Computed values

monoclinic BrOSr (space group C2/m) by rVV10 => lowest zone-center optical phonon frequency (negative if imaginary) 58.23 cm⁻¹